Ag8CuSn3 in P3m1 was studied in HSE06+D3(BJ), where its conventional cell volume equals 219.8 Å³, its number of formula units Z equals 1 and its volume per atom equals 18.32 Å³.
Within r2SCAN, BiZrO4 in No. 2 is found to have a conventional cell volume of 318.7 Å³, a number of formula units Z of 4 and a volume per atom of 13.28 Å³.
Within r2SCAN, MoRuSi in No. 107 is found to have a conventional cell volume of 80.91 Å³ and a number of formula units Z of 2.
Within r2SCAN+rVV10, Lu2Ir2Bi in I4/mmm is found to have a conventional cell volume of 228.6 Å³ and a number of formula units Z of 2.
L12 NiAu3 in No. 221 was studied in EAM (force field), where its conventional cell volume (Z = 1) equals 62.37 Å³ and its volume per atom equals 15.59 Å³.
Within PBEsol, W3Sn in No. 223 is found to have a conventional cell volume of 131.9 Å³ and a number of atoms in the cell of 8.
ZrMo3Ge2 in No. 107 was studied in PBEsol, where its conventional cell volume (Z = 2) equals 198.1 Å³.
BaSb2O6 in No. 162 was studied in PW91, where its conventional cell volume equals 150.5 Å³ and its number of atoms in the cell equals 9.
Within r2SCAN, Mg4Au3Ge in No. 123 is found to have a conventional cell volume (8 atoms) of 143.0 Å³.
Within LDA, Cd2HgSe3 in No. 44 is found to have a conventional cell volume of 325.7 Å³ and a number of formula units Z of 2.
K2Na2MgZn3P4 in No. 42 was studied in PET-OMAD-S (machine-learned potential), where its conventional cell volume equals 1012 Å³ and its number of formula units Z equals 4.
Within r2SCAN, BaZrWN4 in No. 2 is found to have a conventional cell volume (Z = 2) of 230.6 Å³.
Within PET-OMat-S (machine-learned potential), MoPd3 in P63/mmc is found to have a conventional cell volume (Z = 2) of 121.1 Å³.
Within r2SCAN, InRuO4 in No. 109 is found to have a conventional cell volume (24 atoms) of 282.5 Å³.
Within PET-OMat-S (machine-learned potential), Ti2MoRh in No. 225 is found to have a conventional cell volume (16 atoms) of 243.3 Å³.
ScYAlN3 in No. 156 was studied in MACE-MPA-0 (machine-learned potential), where its conventional cell volume (6 atoms) equals 69.32 Å³.
Within SevenNet-0 (machine-learned potential), Ir2RhZn in No. 119 is found to have a conventional cell volume of 114.0 Å³, a number of formula units Z of 2 and a volume per atom of 14.24 Å³.
MgZnSeS in No. 24 was studied in r2SCANh, where its conventional cell volume equals 363.0 Å³, its number of atoms in the cell equals 16 and its volume per atom equals 22.69 Å³.
Li2Sr2BrCl5 in No. 1 was studied in HSE06, where its conventional cell volume equals 267.4 Å³ and its number of formula units Z equals 1.
Within PET-MAD-S 1.6 (machine-learned potential), CaAg in Cmcm is found to have a conventional cell volume (Z = 4) of 214.3 Å³.
In3Ga3S2Te4 in No. 8 was studied in MACE-MPA-0+D3(BJ) (machine-learned potential), where its conventional cell volume (Z = 2) equals 722.9 Å³.
Rh2RuIrSe8 in No. 10 was studied in r2SCAN, where its conventional cell volume equals 229.7 Å³ and its number of atoms in the cell equals 12.
ScFeSi in No. 62 was studied in r2SCAN, where its conventional cell volume equals 185.4 Å³, its number of formula units Z equals 4 and its volume per atom equals 15.45 Å³.
ordered Cd0.4Hg0.6Te in No. 160 was studied in PBEsol, where its conventional cell volume (hexagonal axes, 30 atoms) equals 1034 Å³.